DFT results

We ran LDA on VNi (P2/m) and found that its volume of the unit cell (Z = 3) is 66.73 Å³.
We ran rev-vdW-DF2 on In4Ta4MoSe10 (R3m) and found that its unit cell volume (hexagonal axes, 57 atoms) is 1326 Å³ and its volume per atom is 23.26 Å³.